{"compound": "GaAl2PAs2", "space_group": "Imm2", "method": "PET-OMAD-S (machine-learned potential)", "unit cell volume [Å³]": 263.5, "number of atoms in the cell": 12}
{"compound": "β-silicon nitride", "method": "DFT-LDA", "cell volume V (14 atoms) [Å³]": 144.5}
{"compound": "La4GePTe2", "space_group": "P2/m", "method": "optPBE-vdW", "unit-cell volume (Z = 1) [Å³]": 256.5}
{"compound": "Mo2VSi3", "space_group": "Amm2, orthorhombic", "method": "HSE", "unit cell volume [Å³]": 162.6, "number of atoms in the cell": 12}
{"compound": "PtAgCuAl3", "space_group": "Pmm2", "method": "r2SCAN+SOC", "cell volume V (6 atoms) [Å³]": 102.4, "volume per atom [Å³]": 17.07}
{"compound": "Sn4SeBr6", "space_group": "Cm", "method": "r2SCAN+rVV10", "unit-cell volume (22 atoms) [Å³]": 673.6, "volume per atom [Å³]": 30.62}
{"compound": "TiMo", "space_group": "I4/mmm, tetragonal", "method": "r²SCAN", "unit cell volume (16 atoms) [Å³]": 255.0}
{"compound": "FrBeCl3", "space_group": "C2/m, monoclinic", "method": "r2SCAN+rVV10", "cell volume (20 atoms) [Å³]": 573.4}
{"compound": "AgCdSbSe2", "space_group": "P21/m, monoclinic", "method": "MS-PBEl", "cell volume V [Å³]": 261.0, "number of atoms in the cell": 10, "volume per atom [Å³]": 26.10}
{"compound": "LaRhB", "space_group": "P63/mmc, hexagonal", "method": "GGA-PBE", "unit cell volume [Å³]": 108.9, "number of formula units Z": 2}
{"compound": "Fe5N", "space_group": "P-6m2, hexagonal", "method": "r²SCAN", "unit cell volume [Å³]": 66.48, "number of atoms in the cell": 6}
{"compound": "Ag6CTe", "space_group": "P-6m2, hexagonal", "method": "GGA-PBE", "unit cell volume (8 atoms) [Å³]": 157.4, "volume per atom [Å³]": 19.68}
{"compound": "GaAl4P5", "space_group": "Cm, monoclinic", "method": "PET-OMAD-S+D3(BJ) (machine-learned potential)", "unit cell volume [Å³]": 397.6, "number of formula units Z": 2}
{"compound": "LiIrIn2", "space_group": "Fm-3m", "method": "DFT-LDA", "unit cell volume [Å³]": 257.9, "number of formula units Z": 4}
{"compound": "Sc2Y", "space_group": "P6/mmm, hexagonal", "method": "r²SCAN", "cell volume V [Å³]": 82.31, "number of atoms in the cell": 3}
{"compound": "InGaSb2", "space_group": "R-3m, rhombohedral", "method": "vdW-DF-cx", "volume of the unit cell (hexagonal axes) [Å³]": 314.2, "number of formula units Z": 3, "volume per atom [Å³]": 26.18}
{"compound": "WNb2Rh3", "space_group": "P4/mmm, tetragonal", "method": "r²SCAN", "unit cell volume [Å³]": 91.66, "number of formula units Z": 1}
{"compound": "SnGeS2", "space_group": "Cmc21, orthorhombic", "method": "GGA-PBEsol", "unit-cell volume [Å³]": 354.7, "number of formula units Z": 4}
{"compound": "LiPb", "space_group": "P4/mmm, tetragonal", "method": "PET-MAD-S 1.6 (machine-learned potential)", "volume of the unit cell [Å³]": 44.55, "number of formula units Z": 1, "volume per atom [Å³]": 22.27}
{"compound": "LaGaB2O6", "space_group": "R-3", "method": "SevenNet-0 (machine-learned potential)", "cell volume V (hexagonal axes, 30 atoms) [Å³]": 336.9}
{"compound": "Ba2LaOsO6", "space_group": "R-3, rhombohedral", "method": "r²SCAN", "conventional cell volume (hexagonal axes, Z = 3) [Å³]": 474.6}
{"compound": "CdPbSnSe2Te", "space_group": "Imm2, orthorhombic", "method": "HSE", "unit cell volume [Å³]": 340.7, "number of formula units Z": 2}
{"compound": "MgSnO2", "space_group": "Imma, orthorhombic", "method": "GGA-PBE", "cell volume [Å³]": 288.9, "number of atoms in the cell": 16}
{"compound": "Hf4CN3", "space_group": "Pm-3m", "method": "rev-vdW-DF2", "conventional cell volume [Å³]": 93.62, "number of formula units Z": 1}
{"compound": "MnBiRu2O6", "space_group": "R3, rhombohedral", "method": "CHGNet 0.3.0 (machine-learned potential)", "remark": "doubtful: it relaxed to a cell whose proportions differ from the given one's by over 8%", "unit-cell volume (hexagonal axes) [Å³]": 358.7, "number of atoms in the cell": 30, "volume per atom [Å³]": 11.96}
{"compound": "Sb4As2S3", "space_group": "C2/m, monoclinic", "method": "r²SCAN", "remark": "doubtful: it relaxed to a cell whose proportions differ from the given one's by over 8%", "unit cell volume (Z = 2) [Å³]": 488.4}
{"compound": "AlWMo2", "space_group": "P2/m, monoclinic", "method": "EAM (force field)", "cell volume V [Å³]": 65.44, "number of formula units Z": 1}
{"compound": "Cs4Pd2TeSe3", "space_group": "Pm, monoclinic", "method": "r²SCAN", "conventional cell volume [Å³]": 343.1, "number of atoms in the cell": 10}
{"compound": "K2IrCl2Br4", "space_group": "C2/m, monoclinic", "method": "SevenNet-0 (machine-learned potential)", "unit cell volume [Å³]": 571.2, "number of formula units Z": 2, "volume per atom [Å³]": 31.73}
{"compound": "HfZrAg2Ga2", "space_group": "P-6m2, hexagonal", "method": "r²SCAN", "cell volume (6 atoms) [Å³]": 108.2, "volume per atom [Å³]": 18.03}
{"compound": "CoGe (cobalt monogermanide)", "space_group": "Pm-3m, cubic", "method": "GGA-PBEsol", "volume of the conventional unit cell (Z = 1) [Å³]": 23.92}
{"compound": "TiMo2AlCo8", "space_group": "P3m1", "method": "GGA-PBEsol", "unit cell volume (Z = 1) [Å³]": 140.2}